- ZnAl2SnP4 [#121]: r2SCAN+SOC E_form -0.5 eV/atom
- Ca3AlAs3 [#62], (100) face: r²SCAN E_surf 0.5 J/m2
- La3SbO3 [#12]: r²SCAN 1D u_rms(La) at 0 K 0.035 Å, 1D u_rms(Sb) at 0 K 0.039 Å, 1D u_rms(O) at 0 K 0.062 Å
- ZnN4H8Te [#4]: r2SCAN+rVV10 shifted to the HSE06 gap n∞ 1.97, electronic dielectric constant 3.88, real refractive index (589 nm) 2.04, birefringence in the long-wavelength limit 0.116, Δn(589 nm) 0.137, Abbe coefficient 19
- TiAuZn4 [P6/mmm]: r²SCAN worst-axis resistivity scaling figure of merit ρ0 × λ 20.2 ×10⁻¹⁶ Ω m²
- PrIr2Ge2 [#129]: r²SCAN ⟨q_Bader⟩(Pr) 1.68 e, ⟨q_Bader⟩(Ir) -1.12 e, ⟨q_Bader⟩(Ge) 0.28 e
- Cd3BeTe4 [#121], CB electrons: r2SCAN with spin–orbit coupling (PF/τ)_max (600 K, abs(S) ≥ 100 μV/K) 3.8 ×10¹⁰ W/(m K² s)
- Sr3Sc2Ge3O12 [Ia-3d]: r²SCAN volume 13 Å³/atom
- Pt6CuIn [P4/mmm]: r²SCAN In 5p orbital occupancy per atom 2.1, centre of gravity of the occupied In 5p states with respect to the Fermi energy -4.84 eV
- Ca2LuSbO6 [#148]: r²SCAN G 81.0 GPa, modulus of elasticity in tension 206 GPa, Poisson's ratio (μ) 0.27, ρ 6.02 g/cm3, bulk modulus −V(∂P/∂V) 147 GPa, universal anisotropic index 0.25
- Bi2ZnZrO6 [#146], Li substitutional on Zn, in the growth that favours it most: r2SCAN with HSE06 band edges formation energy with the Fermi level at midgap -0.27 eV
- SrCaO2 [P4/mmm]: AM05 direction-averaged optical dielectric constant 3.857, polarization-averaged long-wavelength refractive index 1.964, linear birefringence (e-ray index minus o-ray index) 0.001
- HfCu2Zn10 [#69]: r²SCAN elastic modulus c44 91.7 GPa, elastic modulus c55 63.1 GPa, elastic modulus c66 67.2 GPa
- Ag2Mn2AlS6 [#12], at 300 K: r²SCAN 100 × F_cubic/F_harmonic at classical thermal displacements 23, percentage share of four-phonon interactions in the scattering of heat-conducting phonons 22, off-diagonal contribution to lattice thermal conductivity in percent 36
- Cs2NiTe2 [#71]: r2SCAN+rVV10 formation energy relative to the convex hull 59 meV atom⁻¹, cohesive energy 3.12 eV/atom, ρ 5.33 g/cm3, E_form (SOC) -0.819 eV/atom
- NbMo2Al [#40]: GGA-PBEsol lowest ω_opt(Γ) (< 0 if imaginary) 152.4 1/cm, λep 0.651, electron mean free path at 300 K 2.269 nm
- KSn3Br7 [#12]: r2SCAN+rVV10 calculated energy band gap 2.1 eV
- BaRhPtIn2 [P4/nmm]: r²SCAN bulk modulus K 82 GPa
- HfRuTe [#216]: WC calculated energy band gap 0.3 eV
- VCoSi on Ge(110): r²SCAN interfacial energy γ 1.82 J/m2
- Y6SnSe3S2 [#12]: r²SCAN ħω_p 3.00 eV, RMS Fermi velocity 4.96 ×10⁵ m/s, product of resistivity and mean free path 29.2 ×10⁻¹⁶ Ω m², minimum plasma frequency 2.50 eV, highest plasma frequency ωp in any direction 3.73 eV, resistivity–mean free path product along the best axis 19.6 ×10⁻¹⁶ Ω m²
- CaHfNi2 [#123]: r²SCAN interband ε2 at 3 eV 8.8, interband ε2 at 5 eV 8.5
- HgIn4As4Se [R3m]: r2SCAN+rVV10 nearest-neighbour Hg–As distance 2.56 Å, nearest-neighbour In–Se distance 2.60 Å, nearest-neighbour In–As distance 2.63 Å
- Zr3TiSb2As2 [#164], P3m1 order with 5% unlike pairs: BLYP (remark: doubtful: a label or description may not fit the structure that was computed) density of electronic states g(E) within roughly 0.4 eV on either side of the Fermi level 0.419 states/eV per atom
- NaLa2IrO6 [P21/c]: r²SCAN E_form -2.5 eV/atom
- Sr2Cu6P5 [#139], (101) face, Cu-terminated, with P, P, Cu and Sr beneath: r²SCAN outward relaxation of surface Cu atoms relative to the slab center -0.30 Å
- rhombohedral ZnGeO3(0001)/rhombohedral Sb2Te2Se(0001) stack: r2SCAN+rVV10 interface separation energy 0.476 J/m2, minimum atom–atom distance between film and substrate 2.88 Å, interface dipole potential 0.713 eV
- Ba2GeO4 [#14]: r²SCAN rms displacement of Ba along the a axis at 298 K 0.107 Å, RMS atomic displacement (Ba, b axis, 298 K) 0.084 Å, rms thermal displacement of Ba atoms parallel to c at 298 K 0.101 Å, rms displacement of Ge along the a axis at 298 K 0.080 Å, RMS atomic displacement (Ge, b axis, 298 K) 0.072 Å, rms thermal displacement of Ge atoms parallel to c at 298 K 0.079 Å
- Na2H4ScO4Cl [#129]: GGA-PBEsol volume 13 Å³/atom
- InS [#58]: r²SCAN electronic dielectric constant 7.84, lattice contribution to the permittivity ε_latt 5.79, n 2.80, optical birefringence 0.464, sub-bandgap reflectance 0.224, high-frequency polarizability α∞ 8.25 Å³ per formula unit
- AuGe2Te2 [#15]: r2SCAN+rVV10 Au 5d orbital occupancy per atom 9.5, centre of gravity of the occupied Au 5d states with respect to the Fermi energy -5.24 eV, Ge 4s orbital occupancy per atom 1.7, centre of gravity of the occupied Ge 4s states with respect to the Fermi energy -8.26 eV, Ge 4p orbital occupancy per atom 2.5, centre of gravity of the occupied Ge 4p states with respect to the Fermi energy -4.00 eV
- Li3Au [#225]: r²SCAN elastic modulus c11 39.1 GPa, elastic modulus c12 35.2 GPa, elastic modulus c44 25.2 GPa